Q: What does r2SCAN+rVV10 shifted to the HSE06 gap give for C2H8I3NSn [Pna2_1, #33]?
A: The absorption threshold for vertical transitions at α = 1 μm⁻¹ is 3.35 eV, the computed E_onset − E_g is 0.10 eV, the absorption threshold for vertical transitions at α = 10 μm⁻¹ is 3.52 eV, the direct-transition absorption coefficient α(589 nm) is 0.00 per μm and the photovoltaic efficiency limit of a 0.5 μm film from direct optical transitions is 2.0 %.

Q: What does r2SCAN+rVV10 give for RbAuInCl6 [C2]?
A: The energy above the hull (EAH) is 87 meV per atom, the cohesive energy is 2.95 eV/atom, the calculated density is 3.74 g/cc and the ΔH_f (incl. SOC) is -1.268 eV/atom.

Task: estimate the r2SCAN with HSE06's shift result for Se73Si16Te11 glass (remark: a learned potential made the glass).
Answer: n (λ = 1550 nm) 2.653

Q: What does r²SCAN give for Hg 4f in stannite Cu2HgSiTe4 (reference: mercury, in space group 166)?
A: The E_B measured from E_VBM is 100.29 eV, the core-level shift (CLS) is 0.39 eV, the initial-state contribution to the binding energy shift is 0.04 eV and the screening contribution to the core-level shift is 0.35 eV.

Task: estimate the r2SCAN+U result for NiSbBO5 [C2/c, #15].
Answer: average Ni Bader charge 1.37 e, average Sb Bader charge 3.15 e, average B Bader charge 2.43 e and average O Bader charge -1.39 e

Task: estimate the GGA-PBEsol result for ZnSnS [P2_1/m, #11].
Answer: calculated density 5.540 g/cc, mean NN distance 2.457 Å, unit-cell parameter a 5.843 Å, lattice constant b 4.057 Å, c-axis lattice parameter 6.194 Å and conventional unit-cell parameter β 118.0 deg

Task: estimate the r²SCAN result for FePd4In [C2/m, #12].
Answer: EFG V_zz (Fe) -1.53 ×10²¹ V/m², Fe-site field-gradient asymmetry parameter 0.52, EFG V_zz (In) -3.33 ×10²¹ V/m², In-site field-gradient asymmetry parameter 0.73, abs(C_Q) for In 62.2 MHz and highest ν_NQR(In) 9.90 MHz

Task: estimate the r2SCAN shifted to the HSE06 gap + SOC result for K2UO3S [Immm, #71].
Answer: static refractive index n(0) 1.93, high-frequency dielectric constant 3.71, 589 nm refractive index 2.03, Δn (long-wavelength limit) 0.185, Δn at 589 nm 0.319 and Abbe value 8.4

Task: estimate the r²SCAN result for Ca3Ni2Si3 [Cmcm, #63].
Answer: Ca 3d partial density of states at the Fermi level per eV per Ca atom 0.43, Ni 3d partial density of states at the Fermi level per eV per Ni atom 0.50 and Si 3p partial density of states at the Fermi level per eV per Si atom 0.58

Task: estimate the r2SCAN+SOC result for calcium replacing rhodium (Ca_Rh) in TiRh3 [Pm-3m, #221] (1-in-24 replacement) (remark: doubtful: it includes the strain energy of another functional's geometry).
Answer: substitutional energy 2.22 eV

Task: estimate the Stillinger-Weber (force field) result for wurtzite CdTe [P6_3mc, #186] (+4.5% [0001]/[11-20] shear strain).
Answer: strain energy 3.069 meV per atom and shear stress σ_s 0.634 GPa

Task: estimate the r²SCAN result for Sr2Zn3Si [Fmmm, #69].
Answer: Sr 4d partial density of states at the Fermi level per eV per Sr atom 0.47, Zn 3d partial density of states at the Fermi level per eV per Zn atom 0.005 and Si 3p partial density of states at the Fermi level per eV per Si atom 0.31

Q: What does r2SCAN+U give for Sr2CoRuO6 [C2/m, #12]?
A: The electron density-of-states effective mass is 6.1 m0, the effective density of states at the conduction band edge at 300 K is 3.8e+20 per cm³, the energy of the next same-spin conduction band above the lowest conduction band is 0.01 eV, the hole effective mass is 2.2 m0, the valence-band density-of-states effective mass is 3.0 m0 and the effective density of states for holes at T = 300 K is 1.3e+20 per cm³.

Task: estimate the GGA-PBEsol result for HfPt2Ga [P6_3/mmc, #194] (-0.75% (11-20) biaxial strain).
Answer: min. optical phonon freq. at Γ (imag. as negative) 62.44 cm⁻¹

Q: What does r²SCAN give for Sr2NiAuSn4 [Amm2, #38]?
A: The N(E_F) including spin-orbit coupling is 0.37 per eV per atom.

Q: What does r²SCAN give for Sb4O7 [P-1]?
A: The ΔE_f is -1.41 eV/atom.

Q: What does r2SCAN shifted to the HSE06 gap give for RaLuF5 [C2/c]?
A: The refractive index at 589 nm for light polarized at 28° to a is 1.57, the 589 nm refractive index for polarization 30° off the c-axis is 1.58 and the index of refraction along b at a wavelength of 589 nm is 1.58.

Q: What does r2SCAN+rVV10 shifted to the HSE06 gap give for K2YbCdAs2 [P-4m2, #115]?
A: The computed E_onset − E_g is 0.08 eV, the absorption threshold for vertical transitions at α = 10 μm⁻¹ is 1.57 eV, the direct-transition absorption coefficient α(589 nm) is 18 per μm and the photovoltaic efficiency limit of a 0.5 μm film from direct optical transitions is 27.5 %.

Task: estimate the r²SCAN result for Ba2Ca6Pt [Fm-3m].
Answer: ΔE_f -0.27 eV/atom

Task: estimate the r²SCAN result for Ba5Au2O8 [I4/mmm, #139] (evaluated at temperature T = 600 K).
Answer: frequency at 50% cumulative lattice thermal conductivity for 100 nm grains 65 cm⁻¹ and frequency at 90% cumulative lattice thermal conductivity for 100 nm grains 376 cm⁻¹

Q: What does r²SCAN give for a (111)-oriented surface of Co9Se8 [Fm-3m, #225] (Co termination above Co and 4 Se and, on the other side, Co termination above 4 Se)?
A: The γ_avg is 0.68 J m⁻² and the mean direction-averaged surface stress (tensile positive) is -1.3 N/m.

Q: What does r²SCAN give for MoMn2P12 [C2/c, #15] (remark: may be too low, without LO-TO splitting)?
A: The maximum phonon frequency is 531 cm⁻¹.

Task: estimate the r²SCAN result for Ba6Rh2PdAu [R3].
Answer: second-order elastic constant C11 37.1 GPa, second-order elastic constant C12 21.2 GPa, second-order elastic constant C13 20.3 GPa, second-order elastic constant C33 32.4 GPa, second-order elastic constant C44 10.9 GPa and second-order elastic constant C14 -0.8 GPa

Q: What does r2SCAN+rVV10 give for amorphous In18Sb6Se76 (remark: a learned potential made the glass)?
A: The mass density (ρ) is 5.01 g/cc.

Q: What does r²SCAN give for TaFeRuZn [F-43m, #216]?
A: The N(E_F) including spin-orbit coupling is 0.33 per eV per atom and the atomization energy per atom with SOC is 5.07 eV/atom.

Task: estimate the r²SCAN result for Ra2Cu3O4Br2 [I4/mmm, #139].
Answer: total magnetic moment per atom 0.08 μ_B/atom

Task: estimate the r2SCAN + SOC result for electrons in Y3InO6 [R-3].
Answer: maximum power factor per unit relaxation time (PF/τ) at 300 K 2.8 ×10¹⁰ W/(m K² s), maximum power factor per unit relaxation time (PF/τ) at 600 K 7.7 ×10¹⁰ W/(m K² s) and maximum power factor per unit relaxation time (PF/τ) at 900 K 13 ×10¹⁰ W/(m K² s)

Q: What does r²SCAN give for YNbRh2Bi2 [Pmn2_1, #31]?
A: The frequency of the most intense IR-active phonon is 195 cm⁻¹, the intensity of the strongest IR band is 347 km/mol, the total IR intensity is 1792 km/mol and the highest polar longitudinal optical phonon frequency is 248 cm⁻¹.

Q: What does r2SCAN + SOC give for p-type carriers in ordered Mg0.5Hg0.5Te [I-42d, #122]?
A: The absolute Seebeck coefficient S(T = 600 K) at doping level N = 1e+18 cm⁻³ is 590 μV/K, the absolute Seebeck coefficient S(T = 600 K) at doping level N = 1e+19 cm⁻³ is 393 μV/K, the absolute Seebeck coefficient S(T = 600 K) at doping level N = 1e+20 cm⁻³ is 205 μV/K and the absolute Seebeck coefficient S(T = 600 K) at doping level N = 1e+21 cm⁻³ is 74 μV/K.

Q: What does r2SCAN shifted to the HSE06 gap give for Sn2OClF [Cmme, #67]?
A: The computed E_onset − E_g is 0.06 eV, the absorption threshold for vertical transitions at α = 10 μm⁻¹ is 3.88 eV, the direct-transition absorption coefficient α(589 nm) is 0.00 per μm and the photovoltaic efficiency limit of a 0.5 μm film from direct optical transitions is 7.4 %.

Task: estimate the r2SCAN + SOC result for CsSnSe3 [P-1, #2] (remark: The undoped crystal's own electrons and holes change the coefficient by 10 μV/K or more up to 10¹⁸ per cm³ at 900 K, and the second set's often at heavier doping and lower temperature too. Those values hang on the gap, and on giving electrons and holes the same relaxation time. r2SCAN usually makes a gap too narrow. HSE06 gives these bands a gap of 1.89 eV).
Answer: conductivity-to-relaxation-time ratio (undoped, most conductive direction, 900 K) 0.0043 ×10¹⁸ per Ω m s, undoped σ/τ along the second-best conducting axis at 900 K 0.0014 ×10¹⁸ per Ω m s and undoped electrical conductivity normalised by relaxation time τ (third principal axis, 900 K) 0.00085 ×10¹⁸ per Ω m s

Q: What does r²SCAN give for Pd2Cu3Au [P4/mmm, #123]?
A: The computed E_g (with SOC) is 0.00 eV.